1. Ba2LaMg9 (R-3m): DFT (r2SCAN) field gradient Vzz (Ba) -4.66 ×10²¹ V/m², field gradient's asymmetry (Ba) 0.00, quadrupole coupling size (Ba) 26.6 MHz, highest NQR line (Ba) 13.3 MHz, field gradient Vzz (La) 1.96 ×10²¹ V/m², field gradient's asymmetry (La) 0.00
2. potassium silver fluoride (KAg5F6) (C2/m): DFT (r2SCAN) field gradient Vzz (K) 0.80 ×10²¹ V/m², field gradient's asymmetry (K) 0.91, quadrupole coupling size (K) 1.17 MHz, highest NQR line (K) 0.661 MHz
3. intermetallic V2Fe4Al3 (P-3m1): DFT (r2SCAN) field gradient Vzz (V) 1.47 ×10²¹ V/m², field gradient's asymmetry (V) 0.40, quadrupole coupling size (V) 1.85 MHz, highest NQR line (V) 0.391 MHz
4. C10H16BrN3 (Cc): r2SCAN+rVV10 field gradient Vzz (Br) 4.13 ×10²¹ V/m², field gradient's asymmetry (Br) 0.51, quadrupole coupling size (Br) 30.8 MHz, highest NQR line (Br) 16.1 MHz